AgCoInF₆ (space group P3̄1c, no. 163) / r2SCAN+U / n(In 5p) per atom summed over filled states: 0.5 / DOS-weighted average of E − E_VBM over occupied In 5p states: -5.25 eV / n(F 2p) per atom summed over filled states: 5.6 / DOS-weighted average of E − E_VBM over occupied F 2p states: -4.32 eV
CsKAsP2 (space group Fmmm) / r2SCAN+rVV10 / me*: 0.43 m_0
C₈H₁₂O₂ (space group P2₁, no. 4) / HSE06 hybrid DFT / computed minimum direct energy gap: 4.71 eV / computed band gap including spin-orbit coupling: 4.66 eV
TiPd₅Au₆ (space group Cmmm, no. 65) / r2SCAN meta-GGA / real part of the dielectric function at 633 nm: -8.7 / ε2 at 633 nm: 24
BaAu2SiTe4 (space group I222) / r2SCAN+rVV10 / E_form: -0.58 eV atom⁻¹
Ti₆NiP₂ (space group P6̄2m, no. 189) / r2SCAN meta-GGA / ε″ (interband, 0.5 eV): 57 / ε″ (interband, 0.75 eV): 35 / ε″ (interband, 1 eV): 36 / ε″ (interband, 1.25 eV): 38 / ε″ (interband, 1.5 eV): 33 / ε″ (interband, 2 eV): 23
MoRu₃ (space group P6̄m2, no. 187) / r2SCAN meta-GGA / single-axis rms displacement u_rms (Mo, 298 K): 0.065 Å / single-axis rms displacement u_rms (Ru, 298 K): 0.055 Å
ScPt₂Zn (space group I4/mmm, no. 139), -2.25% uniaxial strain along [100], other dimensions held / r2SCAN meta-GGA / lowest zone-center optical phonon frequency (negative if imaginary): 106.0 cm-1
BaPd₂Au₃ (space group P6/mmm, no. 191) / r2SCAN meta-GGA (remark: metallic, and in good metals electrons carry most of the heat) / B/G ratio: 2.69 / compressional wave velocity: 3.57 km/s / shear wave velocity: 1.78 km/s / Debye velocity: 2.00 km/s / T_Debye: 216 K / κ_min: 0.52 W/m·K
LuMoO₄ (space group C2/c, no. 15) / r2SCAN0 / computed minimum direct energy gap: 2.67 eV / ρ_calc: 8.00 g/cm³ / formation energy with respect to competing phases: -32 meV atom⁻¹
Cs₂UTa₃O₁₂ (space group R3̄m, no. 166) / HSE06 hybrid DFT / computed electronic band gap: 0.06 eV
Tc₃Ir (space group P6₃/mmc, no. 194) / r2SCAN meta-GGA / dNN(Tc–Tc): 2.65 Å / closest Tc–Ir contact distance: 2.71 Å
AgCr2BiBr8 (space group I422) / DFT (PBEsol) (remark: not the ground state; without LO-TO splitting) / top zone-centre optical mode: 254 cm-1
Na₂Li₆Ir₆As₇ (space group P6̄, no. 174) / r2SCAN+rVV10 / ρ_calc: 8.94 g/cm³ / formation energy with respect to competing phases: 110 meV atom⁻¹ / cohesive energy Ec: 4.21 eV atom⁻¹ / N(EF): 0.37 per eV per atom
Y₃AuZn₂ (space group P4/mmm, no. 123) / HSE06 hybrid DFT / lowest zone-center optical phonon frequency (negative if imaginary): 64.50 cm-1
HfPdGa₂ (space group Cmcm, no. 63) / r2SCAN meta-GGA / computed band gap including spin-orbit coupling: 0.00 eV
Cs₂RbCr₂Cl₇ (space group I4/mmm, no. 139) / r2SCAN+U+rVV10 / DOS(EF): 0.21 per eV per atom
CdMg3SeTe3 (space group Amm2) / HSE03 / volume: 32.3 Å3/atom
ordered CdS₀.₂Se₀.₆Te₀.₂ (space group Imm2, no. 44) / MN15 / computed direct band gap: 2.303 eV
KAu(IO3)4 (space group C2), Cl on O's site, site 4c at 0.12 0.82 0.4, in equilibrium with the phases into which the crystal would decompose / r2SCAN with HSE06 band edges / defect formation energy at mid-gap: 1.70 eV
Ba6HfO8 (space group Fm-3m), holes / r2SCAN with spin–orbit coupling / S (600 K, doping 1e+18 cm⁻³): 780 μV/K / S (600 K, doping 1e+19 cm⁻³): 582 μV/K / S (600 K, doping 1e+20 cm⁻³): 386 μV/K / S (600 K, doping 1e+21 cm⁻³): 199 μV/K
CuPdF4 (space group P21/c) / r2SCAN+U / average atomic basin volume of copper from Bader analysis: 10.3 Å3 / average atomic basin volume of palladium from Bader analysis: 16.1 Å3 / average atomic basin volume of fluorine from Bader analysis: 12.9 Å3
Th₃GeO₄ (space group P4/mmm, no. 123) / DFT (PBEsol) / computed electronic band gap: 0.00 eV
Ba₂ErPO₆ (space group Fm3̄m, no. 225) / DFT (PBEsol) / ρ_calc: 7.477 g/cm³ / mean nearest-neighbour distance: 2.014 Å / a-axis length: 7.965 Å / ⟨dNN⟩ (P site, 6-fold coordination): 1.750 Å
fluorite-type PtAl2 (space group Fm-3m), neutral Al vacancy, Al-rich / r2SCAN meta-GGA / formation energy: 2.47 eV
Ba₂HfP₂N₆ (space group R3̄m, no. 166) / r2SCAN meta-GGA / Froehlich coupling parameter of the electron polaron: 1.84 / electron polaron binding energy: 104 meV / polaron-renormalized electron effective mass: 1.0 m_0 / hole Fröhlich coupling constant: 2.04 / h⁺ polaron binding energy: 115 meV / m* (hole polaron): 1.2 m_0
KSb (space group P2₁/c, no. 14) / r2SCAN+rVV10 and r2SCAN / Froehlich coupling parameter of the electron polaron: 0.893 / electron polaron binding energy: 13 meV / polaron-renormalized electron effective mass: 0.53 m_0 / hole Fröhlich coupling constant: 1.73 / h⁺ polaron binding energy: 25 meV / m* (hole polaron): 2.1 m_0
Sr2GaTaO6 (space group I4/m), W on Ta's site / r2SCAN with HSE06 band edges (remark: further charges may be stable) / number of unpaired electrons per defect of charge +1: 0.00 / number of unpaired electrons per defect of charge 0: 1 / number of unpaired electrons per defect of charge -1: 2 / number of unpaired electrons per defect of charge -2: 1
Sr₂ZnSbO₆ (space group I4/m, no. 87) / HSE06 hybrid DFT / computed minimum direct energy gap: 0.25 eV
BaLaON (space group Pca2₁, no. 29) / r2SCAN meta-GGA / second-order elastic constant C44: 31.6 GPa / second-order elastic constant C55: 35.0 GPa / second-order elastic constant C66: 7.7 GPa
Bi₃InTe₆ (space group R3m, no. 160) / AMSET without the carriers' screening of phonons (r2SCAN's bands fitted to HSE06's, with spin-orbit coupling) / polar optical phonon (POP) fraction of intrinsic hole scattering at 600 K: 81 % / best-to-worst-axis S²σ ratio at 600 K from AMSET, at the hole concentration that maximises the best-axis S²σ: 2.0 / maximum p-type power factor along the best axis at 600 K from AMSET: 5.2 μW/(cm K²) / AMSET electrical conductivity at 600 K for a hole concentration of 10¹⁹ cm⁻³: 126 S/cm / hole drift mobility μ computed using AMSET at a carrier density of 10¹⁹ cm⁻³ and 600 K: 48 cm²/(V s)
ordered Cs₀.₅Li₀.₅LaSe₂ (space group Cmcm, no. 63) / r2SCAN+rVV10 / m*h,∥c: 0.78 m_0 / hole effective mass along the a axis: 2.2 m_0 / effective mass of holes in the b direction: 3.6 m_0